Computed values

Compound & Symmetry & Case & Theory & Remark & Result \\
\hline
half-Heusler ScPdSb & F$\bar{4}$3m & V$_{Sb}$ defect, under the most favorable growth conditions for the defect & r2SCAN with HSE06 band edges & further charges may be stable & formation energy with Fermi level in mid gap 3.02 eV \\
Mg3ZnGe2O8 & P-3m1 & - & HSE06+BSE & - & binding energy of the lowest direct exciton 0.613 eV; refractive index at 589 nm with excitons 1.821 \\